## Fe8As in I4/mmm, #139
DFT-r2SCAN results
largest atomic moment: 2.86 μB
magnetisation: 2.31 T
size of the spin polarisation at Fermi level: 47 %
lead of parallel spins over the best other order: 118 meV per magnetic atom

## Co5Pd in R32
DFT-r2SCAN results
largest atomic moment: 2.01 μB
magnetisation: 1.62 T
size of the spin polarisation at Fermi level: 61 %
lead of parallel spins over the best other order: 151.2 meV per magnetic atom

## YIG in Ia-3d, #230
r2SCAN+U results
largest atomic moment: 3.98 μB
magnetisation: 0.24 T
lead of parallel spins over the best other order: -191 meV per magnetic atom
measured: ordered moment = 3.75 μB (garnet, for Fe, octahedral (a) site, polarized neutron diffraction), saturation magnetisation = 0.175 T (garnet, 300 K)

## MgMnVO4 in Imma, #74
DFT-r2SCAN results
largest atomic moment: 3.88 μB

## thorium monochloride in P4/nmm, #129
DFT-r2SCAN results
largest atomic moment: 0.05 μB
magnetisation: 0.02 T
size of the spin polarisation at Fermi level: 23 %

## NaMnV2S6 in C2/m, #12
DFT-r2SCAN results
largest atomic moment: 2.65 μB
magnetisation: 0.00 T
lead of parallel spins over the best other order: -4 meV per magnetic atom

## MnGeF6 in R-3, #148
r2SCAN+rVV10 results
largest atomic moment: 4.25 μB
magnetisation: 0.00 T
lead of parallel spins over the best other order: -2 meV per magnetic atom

## Li2CrO2F in P-3m1, #164
r2SCAN+U results
largest atomic moment: 2.41 μB
magnetisation: 0.00 T
lead of parallel spins over the best other order: -53 meV per magnetic atom

## MoIBr2 in Cmcm, #63
r2SCAN+U+rVV10 results
largest atomic moment: 2.27 μB
magnetisation: 0.00 T
lead of parallel spins over the best other order: -114 meV per magnetic atom

## chromium trifluoride in Im-3, #204
r2SCAN+U results
largest atomic moment: 2.40 μB
magnetisation: 0.00 T
lead of parallel spins over the best other order: -4 meV per magnetic atom
measured: CrF3 (rhombohedral VF3 type, R-3c): ordered moment = 3 μB (for Cr, neutron diffraction)

## GdScB4 in P6/mmm, #191
DFT-r2SCAN results
largest atomic moment: 7.10 μB
magnetisation: 1.28 T
size of the spin polarisation at Fermi level: 12 %
lead of parallel spins over the best other order: 5 meV per magnetic atom

## Na2NiVF7 in Imma
DFT-r2SCAN results
remark: the magnetic order is undecided
largest atomic moment: 1.70 μB
magnetisation: 0.00 T
lead of parallel spins over the best other order: -20 meV per magnetic atom